First-principles data

1. 2H-tungsten disulphide: r2SCAN+D4 unit-cell volume (Z = 2) 109.3 Å³, volume per atom 18.22 Å³
2. bromine trifluoride (Cmc21): DFT-LDA (remark: doubtful: it relaxed to a cell whose proportions differ from the given one's by over 8%) unit-cell volume 222.6 Å³, number of formula units Z 4
3. Tl5CuY (P4/mmm): SevenNet-l3i5 (machine-learned potential) unit-cell volume (Z = 1) 182.9 Å³
4. sodium azide (R-3m): DFT (r2SCAN) unit-cell volume (hexagonal axes) 172.2 Å³, number of formula units Z 3
5. CoTiGeSi (Pmn21): DFT (r2SCAN) unit-cell volume (8 atoms) 107.1 Å³
6. Ir7Ta (Fm-3m): DFT (r2SCAN) unit-cell volume (32 atoms) 464.6 Å³, volume per atom 14.52 Å³
7. Be2Hg2CdTe5 (R3m): DFT (r2SCAN) unit-cell volume (hexagonal axes) 903.8 Å³, number of formula units Z 3
8. Ru2LaAs2 (I4/mmm): DFT (PBEsol) unit-cell volume (Z = 2) 183.0 Å³
9. Au4Nb (I4/m): hybrid DFT (HSE06) unit-cell volume 173.0 Å³, number of atoms in the cell 10
10. Heusler AlMnPd2: DFT (r2SCAN) unit-cell volume 232.6 Å³, number of atoms in the cell 16, volume per atom 14.54 Å³
11. HfTa2NbO8 (Imm2): DFT (PBE) unit-cell volume (24 atoms) 293.2 Å³
12. YMg2PO6 (R3): DFT (PBEsol) unit-cell volume (hexagonal axes, 30 atoms) 308.4 Å³, volume per atom 10.28 Å³
13. Ga2CuLaMg (I-4m2): DFT (PBEsol) unit-cell volume 198.7 Å³, number of formula units Z 2
14. AlZnLa (C2/m): DFT (r2SCAN) unit-cell volume (Z = 4) 276.8 Å³, volume per atom 23.07 Å³
15. D022 TaPd3 (I4/mmm): PBE0 unit-cell volume (8 atoms) 121.0 Å³
16. InCuCo2MnSi (P3m1): DFT (r2SCAN) unit-cell volume (72 atoms) 960.5 Å³
17. Cd3BeSeTe3 (Cm): PET-OMAD-S+D3(BJ) (machine-learned potential) unit-cell volume 451.7 Å³, number of formula units Z 2
18. Sc8Si3C3 (C2): DFT (PBEsol) unit-cell volume (Z = 2) 463.8 Å³
19. Pb3AgK5I12 (Pm): HSEsol unit-cell volume (Z = 2) 1959 Å³, volume per atom 46.65 Å³
20. Cd4ZnSSe4 (Imm2): PET-OMat-S (machine-learned potential) unit-cell volume 555.3 Å³, number of formula units Z 2
21. half-Heusler CoTiAs: PET-OMat-S (machine-learned potential) unit-cell volume (12 atoms) 176.5 Å³, volume per atom 14.70 Å³
22. DyNaS2 (R-3m): DFT (r2SCAN) unit-cell volume (hexagonal axes) 269.9 Å³, number of formula units Z 3, volume per atom 22.49 Å³
23. AgCaSb (P-62m): DFT (r2SCAN) unit-cell volume 223.2 Å³, number of formula units Z 3, volume per atom 24.80 Å³
24. ZnSr2Se2F2 (P-4m2): SevenNet-l3i5 (machine-learned potential) unit-cell volume (7 atoms) 149.8 Å³
25. Ag4Ti5 (P4/nmm): DFT (r2SCAN) unit-cell volume (18 atoms) 308.0 Å³
26. Zn8S3Se5 (R3m): PET-OMat-S+D3(BJ) (machine-learned potential) unit-cell volume (hexagonal axes) 1029 Å³, number of atoms in the cell 48
27. epsilon-SnCu3 (Pmmn): r2SCAN+SOC unit-cell volume 112.2 Å³, number of formula units Z 2
28. Cu2SnSSe2 (Cmc21): DFT (PBEsol) unit-cell volume 520.1 Å³, number of formula units Z 4
29. HgPb2Br4 (C2/m): DFT (r2SCAN) unit-cell volume 544.4 Å³, number of formula units Z 2
30. Ta4CrSi3 (I4/mcm): DFT (r2SCAN) unit-cell volume 482.9 Å³, number of formula units Z 4
31. Ir3Na3SeS5 (Cm): DFT (r2SCAN) unit-cell volume 436.6 Å³, number of formula units Z 2, volume per atom 18.19 Å³
32. Ga6P4SbAs (C222): GFN1-xTB (tight binding) unit-cell volume (Z = 2) 569.2 Å³